First-principles data

monoclinic Ba₃Te₂F₂ in C2/m, No. 12 by r²SCAN+rVV10 => elastic constant (C11) 57.4 GPa, elastic constant (C12) 16.1 GPa, elastic constant (C13) 24.8 GPa, elastic constant (C22) 74.9 GPa, elastic constant (C23) 40.2 GPa, elastic constant (C33) 68.0 GPa
orthorhombic GaPd₃Y₄ in Pmm2, No. 25 by r²SCAN => elastic constant (C44) 36.0 GPa, elastic constant (C55) 16.5 GPa, elastic constant (C66) 42.5 GPa